At the HSE06 hybrid DFT level, BiBaK (space group Pnma) shows a magnetic moment of 0.00 μB/formula unit. At the r2SCAN meta-GGA level, SrYPt (space group Pnma) shows a magnetic moment of 0.00 μB/formula unit. At the DFT-LDA level, Ni7Pd (space group P2/m) (remark: another spin order may be lower) shows a magnetic moment of 4.66 μB/formula unit. According to DFT (PBE), FeLiAsO4 (space group I-4) has a magnetic moment of 4.00 μB/formula unit. According to DFT (PBE), OsTh2Te2 (space group P-3m1) has a magnetic moment of 0.00 μB/formula unit. According to r²SCAN+rVV10, EuRbPSe4 (space group P21/m) has a magnetic moment of 0.00 μB/formula unit. At the r²SCAN+rVV10 level, SnCs2I3Br3 (space group Pmn21) shows a magnetic moment of 0.00 μB/formula unit. According to r²SCAN+U, MgCu3O4 (space group P42/m) has a magnetic moment of 0.00 μB/formula unit. At the r²SCAN+U+rVV10 level, MnTl3Na3I8 (space group R-3m) shows a magnetic moment of 0.00 μB/formula unit. At the HSE06 hybrid DFT level, Zr3CeNa8O12 (space group C2) shows a magnetic moment of 0.00 μB/formula unit. According to r²SCAN+rVV10, Sr5As2Te2 (space group Cmcm) has a magnetic moment of 0.00 μB/formula unit. According to DFT (PBE), BeRhDy (space group P63/mmc) (remark: 4f moments left out) has a magnetic moment of 0.00 μB/formula unit. According to PBE+U, HgEu2Li2 (space group P4/mbm) has a magnetic moment of 0.00 μB/formula unit. According to r2SCAN meta-GGA, AgAsTeO6 (space group P-31c) has a magnetic moment of 0.00 μB/formula unit. According to revPBE, CrZrN2 (space group P4/mmm) (remark: another spin order may be lower) has a magnetic moment of 2.87 μB/formula unit. According to r²SCAN+rVV10, PbMgSr2O (space group P4/mmm) has a magnetic moment of 0.00 μB/formula unit. At the r²SCAN+U+rVV10 level, AuCoCs2I6 (space group Fmmm) shows a magnetic moment of 0.00 μB/formula unit. At the r2SCAN meta-GGA level, Y4BTe3 (space group Cmmm) shows a magnetic moment of 0.00 μB/formula unit. According to r2SCAN meta-GGA, Ag3K7O8 (space group P1) has a magnetic moment of 0.00 μB/formula unit. At the r2SCAN meta-GGA level, BeLi2SiS4 (space group I-42m) shows a magnetic moment of 0.00 μB/formula unit. At the DFT-LDA level, Cu3Au-type Ni3Pt shows a magnetic moment of 2.19 μB/formula unit. According to HSEsol, KCaICl4 (space group Imma) has a magnetic moment of 0.00 μB/formula unit. At the DFT (PBE) level, Fe3U3Sb4 (space group I-43d) shows a magnetic moment of 0.11 μB/formula unit. According to r2SCAN meta-GGA, Na2GaBO4 (space group P21/c) has a magnetic moment of 0.00 μB/formula unit. At the WC level, NiFeAs (space group P-62m) (remark: not the ground state) shows a magnetic moment of 1.45 μB/formula unit. According to TASK, Pb2Ir3Co3Ca4 (space group R-3m) (remark: another spin order may be lower) has a magnetic moment of 4.49 μB/formula unit. According to r²SCAN+rVV10, KSrBr3 (space group R-3) has a magnetic moment of 0.00 μB/formula unit. At the r²SCAN+U+rVV10 level, Ti5Sn2O12 (space group P21/m) shows a magnetic moment of 0.00 μB/formula unit. According to DFT (PBE), Fe3N4 (space group Fd-3m) (remark: another spin order may be lower) has a magnetic moment of 2.98 μB/formula unit. According to r2SCAN meta-GGA, Sc2Ti3Ni4ZnSn5 (space group Imm2) has a magnetic moment of 0.00 μB/formula unit. According to PW91, PtCo2Fe3 (space group P2/m) (remark: another spin order may be lower) has a magnetic moment of 12.55 μB/formula unit. At the r²SCAN+U level, MnRuO3 (space group R-3) shows a magnetic moment of 3.0 μB/formula unit.